ZrTiO4 (zirconium titanate) in Cmmm, no. 65 was studied in DFT (PBEsol), where its conventional cell volume equals 138.4 Å³ and its number of atoms in the cell equals 12.
Within r2SCAN meta-GGA, FeMnS2 in Pmn21, no. 31 is found to have a conventional cell volume (Z = 2) of 166.7 Å³.
Within r²SCAN+rVV10, Zr2CsSe4 in P2/m, no. 10 is found to have a conventional cell volume of 217.5 Å³ and a number of atoms in the cell of 7.
PtV3B4 in Pmmm, no. 47 was studied in PET-OMat-S (machine-learned potential), where its conventional cell volume equals 75.94 Å³ and its number of atoms in the cell equals 8.
Zn3HgCdSe5 in R3m, no. 160 was studied in r2SCAN meta-GGA, where its conventional cell volume (hexagonal axes, 30 atoms) equals 755.9 Å³ and its volume per atom equals 25.20 Å³.
W2CSi in P-6m2 was studied in DFT (PBE), where its conventional cell volume (4 atoms) equals 50.57 Å³.
Zn3Cu2Mn3 in Immm, no. 71 was studied in SevenNet-l3i5 (machine-learned potential), where its conventional cell volume (16 atoms) equals 209.8 Å³.
C5H9I4Hg2NO2 in P1, no. 1 was studied in HSE06+D3, where its conventional cell volume equals 818.4 Å³ and its number of formula units Z equals 2.
Within DFT (PBEsol), Ti2La4N4TeS3 in Amm2, no. 38 is found to have a conventional cell volume of 507.8 Å³, a number of atoms in the cell of 28 and a volume per atom of 18.14 Å³.
VAu5BeSb3 in P4/m was studied in r²SCAN+rVV10, where its conventional cell volume (40 atoms) equals 744.4 Å³.
PbCl4 (lead tetrachloride) in C2/c, no. 15 was studied in LDA+SOC, where its conventional cell volume equals 533.4 Å³, its number of atoms in the cell equals 20 and its volume per atom equals 26.67 Å³.
Within r2SCAN meta-GGA, Cu3CoLa2Si4 in P42/nnm, no. 134 is found to have a conventional cell volume (Z = 2) of 337.6 Å³ and a volume per atom of 16.88 Å³.
Within MACE-MPA-0 (machine-learned potential), Ga3P2As in I-4m2, no. 119 is found to have a conventional cell volume (12 atoms) of 261.2 Å³.
ThSrF6 in R-3, no. 148 was studied in DFT (PBEsol), where its conventional cell volume (hexagonal axes) equals 595.5 Å³ and its number of atoms in the cell equals 24.
Within DFT-LDA, AlInAs2 in P3m1, no. 156 is found to have a conventional cell volume (8 atoms) of 199.1 Å³.
Si13C12N in R3, no. 146 was studied in r2SCAN meta-GGA, where its conventional cell volume (hexagonal axes) equals 797.2 Å³ and its number of formula units Z equals 3.